{"compound": "KB3H8", "space_group": "Cmcm, no. 63", "method": "r2SCAN meta-GGA", "shortest B–H distance [angstrom]": 1.20, "shortest K–H distance [angstrom]": 2.89}